First-principles data

Q: What does r2SCAN shifted to the HSE06 gap give for NaBi(SeO4)2 (C2/m)?
A: The refractive index n at 12° from [100] (λ = 589 nm) is 1.83, the real part of the refractive index for E ∥ b at 589 nm is 1.84 and the n at 589 nm along the indicatrix axis 12° from the crystallographic c axis is 1.88.